Al2YLaO6 (Imm2, No. 44); PET-OMAD-S (machine-learned potential); cell volume (Z = 2): 212.1 Å³
Ag2CuSiSTe3 (Cm); PET-MAD-S 1.6 (machine-learned potential); unit-cell volume (Z = 2): 421.2 Å³
Zn2HgSTe2 (P3m1); PBE; cell volume V: 173.6 Å³; number of atoms in the cell: 6
Ta2Ag2Se5S (Cm, No. 8); PET-OMAD-S (machine-learned potential); cell volume: 402.2 Å³; number of formula units Z: 2
Al2IrCoBe8 (P-4m2, No. 115); r2SCAN; cell volume (Z = 2): 218.4 Å³; volume per atom: 9.100 Å³
InTaO2 (Pm); r2SCAN; volume of the conventional unit cell: 1307 Å³; number of atoms in the cell: 76
AuCuGa2O4 (P-6m2); r2SCAN; cell volume (Z = 1): 91.70 Å³
Sn4GeC3 (Cm); r2SCAN; unit cell volume (Z = 2): 306.7 Å³
SnLiP (R-3m, No. 166); r2SCAN; volume of the conventional unit cell (hexagonal axes): 372.4 Å³; number of formula units Z: 6; volume per atom: 20.69 Å³
CrMoN2 (P-3m1); AM05; unit cell volume: 35.25 Å³; number of atoms in the cell: 4; volume per atom: 8.813 Å³
Cd4SeTe3 (P3m1); r2SCAN; volume of the conventional unit cell (8 atoms): 269.1 Å³
B2PAs (I-42d); PET-MAD-S 1.6 (machine-learned potential); unit cell volume: 201.8 Å³; number of formula units Z: 4
ordered Si0.125Ge0.875 (P-43m, No. 215); CHGNet 0.3.0 (machine-learned potential); cell volume V: 187.4 Å³; number of atoms in the cell: 8
Ga3PAsSb (P3m1, No. 156); PET-OMat-S (machine-learned potential); cell volume V (Z = 1): 148.9 Å³
B2 CaCd (Pm-3m); PET-OMat-S (machine-learned potential); unit-cell volume (Z = 1): 57.11 Å³
Sc2YLaO6 (P4/mmm, No. 123); SevenNet-0 (machine-learned potential); cell volume V (Z = 1): 133.0 Å³